DFT results

| Crystal | Symmetry | Functional | Remark | Result |
|---|---|---|---|---|
| V₈Tc | I4/mmm, No. 139 | r2SCAN | - | conventional cell volume (18 atoms) 239.4 Å³ |
| MnFe3PdCo5 | Pmm2 | PBEsol | doubtful | unit cell volume 110.3 Å³; number of atoms in the cell 10 |
| CdVF₄ | P2₁/c, No. 14 | r²SCAN+U | - | conventional cell volume 150.4 Å³; number of atoms in the cell 12; volume per atom 12.53 Å³ |
| Li₂VO₂ | C2/m, No. 12 | CHGNet 0.3.0 (machine-learned potential) | doubtful | volume of the conventional unit cell 93.38 Å³; number of atoms in the cell 10 |
| double perovskite Ba₂EuSbO₆ | - | PBE | - | cell volume V 634.0 Å³; number of formula units Z 4 |
| CsScSe₂ | C2/c, No. 15 | r2SCAN | - | cell volume (16 atoms) 629.1 Å³ |
| C16 NiZr2 | I4/mcm | PBEsol | - | volume of the unit cell 212.3 Å³; number of atoms in the cell 12 |
| Cd₆Se₅Te | P3m1, No. 156 | PBE | - | unit cell volume 369.6 Å³; number of formula units Z 1; volume per atom 30.80 Å³ |
| Y₂ScGaN₄ | R3m, No. 160 | MACE-MPA-0 (machine-learned potential) | - | conventional cell volume (hexagonal axes) 303.3 Å³; number of atoms in the cell 24 |
| AgAl | P2₁3, No. 198 | SevenNet-l3i5 (machine-learned potential) | - | unit cell volume 135.3 Å³; number of formula units Z 4; volume per atom 16.91 Å³ |
| ordered SrSe₀.₅Te₀.₅ | R3̄m, No. 166 | LDA | - | unit-cell volume (hexagonal axes, 12 atoms) 379.1 Å³; volume per atom 31.59 Å³ |
| InSn₂N | P6₃/mmc, No. 194 | PBE | - | volume of the unit cell 172.0 Å³; number of atoms in the cell 8 |
| Cu₄TiTe₄ | I4̄2m, No. 121 | HSE06 | - | unit-cell volume 434.6 Å³; number of formula units Z 2 |
| Pd₅PtAg₂ | P2/m, No. 10 | PET-OMat-S (machine-learned potential) | - | unit cell volume 126.7 Å³; number of atoms in the cell 8 |
| YSc₂As₃ | P3̄m1, No. 164 | r2SCAN | - | unit cell volume 131.3 Å³; number of formula units Z 1 |
| Ba₂TiTe₄ | P2₁/m, No. 11 | r²SCAN+rVV10 | - | volume of the conventional unit cell 527.2 Å³; number of atoms in the cell 14 |